Computed values

| formula | symmetry | method | theoretical minimum vertical band gap [eV] |
|---|---|---|---|
| AgZnGaSe3 | Cm | HSE06 | 1.138 |
| CuC4N3 | No. 46 | r2SCAN+rVV10 | 2.950 |